Calculated properties

formula, space group, functional, remark, result
tetragonal Na2ClF, P4/mmm, MACE-MPA-0 (machine-learned potential), -, volume of the unit cell (Z = 1) 76.56 Å³
hexagonal FeAt3O9, P6_3, r2SCAN meta-GGA, -, volume of the unit cell (Z = 2) 365.6 Å³; volume per atom 14.06 Å³
L12 scandium trialuminide, -, DFT (PBE), -, volume of the unit cell 69.25 Å³; number of atoms in the cell 4
orthorhombic Cd4PTe2Br, Pmm2, PET-MAD-S 1.6 (machine-learned potential), -, volume of the unit cell (Z = 1) 261.0 Å³
orthorhombic ordered Ba0.75Sr0.25O2, Imm2, r2SCAN meta-GGA, -, volume of the unit cell (24 atoms) 476.7 Å³; volume per atom 19.86 Å³
tetragonal NbSiSb, P4/nmm, r2SCAN meta-GGA, -, volume of the unit cell (6 atoms) 109.9 Å³; volume per atom 18.31 Å³
monoclinic Ta4Ge3P, C2, DFT (PBEsol), -, volume of the unit cell 270.8 Å³; number of formula units Z 2; volume per atom 16.92 Å³
monoclinic MgPt4P6 (magnesium platinum phosphide), C2/c, r2SCAN meta-GGA, -, volume of the unit cell 735.7 Å³; number of atoms in the cell 44
GaSeI, R3m, r2SCAN+D4, -, volume of the unit cell (hexagonal axes) 271.3 Å³; number of atoms in the cell 9; volume per atom 30.14 Å³
orthorhombic calcium zirconate, -, r2SCAN+rVV10, -, volume of the unit cell 255.8 Å³; number of formula units Z 4; volume per atom 12.79 Å³
monoclinic RbCO2F, P2_1/m, r2SCAN meta-GGA, -, volume of the unit cell 181.9 Å³; number of atoms in the cell 10
MgO, Pm-3m, AFQMC, -, volume of the unit cell 18.12 Å³; number of atoms in the cell 2
K4FeBi2, C2221, DFT (PBE), -, volume of the unit cell 1168 Å³; number of formula units Z 4
rhombohedral In2Ga2AlSb5 (indium gallium aluminum antimonide), R3m, CAM-B3LYP+SOC, -, "volume of the unit cell (hexagonal axes, 30 atoms) 936.5 Å³"
SmAlO3, Pnma, r2SCANh, -, volume of the unit cell 207.4 Å³; number of formula units Z 4
trigonal HfMo2Si2C5, P3m1, vdW-DF-cx, -, volume of the unit cell 124.2 Å³; number of formula units Z 1; volume per atom 12.42 Å³
orthorhombic NaAcPb2Se2S2, Imm2, optB88-vdW, -, volume of the unit cell 453.5 Å³; number of formula units Z 2
monoclinic intermetallic Co3Ni3Cu, P2/m, r2SCAN meta-GGA, -, volume of the unit cell (28 atoms) 300.7 Å³
tetragonal intermetallic SrMgCoIn4, P4/mmm, r2SCAN meta-GGA, -, volume of the unit cell (Z = 1) 168.4 Å³
trigonal GeSb4Te4, P-3m1, r2SCAN+D4, -, volume of the unit cell 279.7 Å³; number of formula units Z 1
orthorhombic HfIr3Rh3As4 (hafnium iridium rhodium arsenide), Amm2, rev-vdW-DF2, -, volume of the unit cell 349.4 Å³; number of atoms in the cell 22
cubic barium aluminum tantalate, Fm-3m, DFT (PBEsol), -, volume of the unit cell 500.7 Å³; number of atoms in the cell 40
Li2Ti3O6, Fddd, DFT (PBEsol), -, volume of the unit cell 806.1 Å³; number of atoms in the cell 88
GeSi5, P3m1, Tersoff (force field), -, volume of the unit cell 245.2 Å³; number of formula units Z 2
trigonal intermetallic Ti5Cu3Ga2, P3m1, PET-OMat-S (machine-learned potential), -, volume of the unit cell (Z = 1) 155.3 Å³
monoclinic K2Al2Se3Te, C2, DFT (PBEsol), -, volume of the unit cell 479.6 Å³; number of formula units Z 2; volume per atom 29.98 Å³
ScI3, P63/mmc, r2SCAN+rVV10, -, volume of the unit cell 358.0 Å³; number of atoms in the cell 8
tetragonal intermetallic U2Co2Sn, P4/mbm, rVV10, doubtful, volume of the unit cell (10 atoms) 188.5 Å³; volume per atom 18.85 Å³
monoclinic Tl2ZnO2 (thallium zinc oxide), C2/c, r2SCAN meta-GGA, -, volume of the unit cell 404.8 Å³; number of atoms in the cell 20; volume per atom 20.24 Å³
SnSi3Ge4, Cm, GFN1-xTB (tight binding), -, volume of the unit cell (16 atoms) 387.6 Å³
monoclinic Sn2SiGe5, Cm, GFN1-xTB (tight binding), -, volume of the unit cell 410.2 Å³; number of formula units Z 2
tetragonal intermetallic Pt4CoNi, P4/nmm, DFT (PBEsol), -, volume of the unit cell 163.5 Å³; number of atoms in the cell 12; volume per atom 13.63 Å³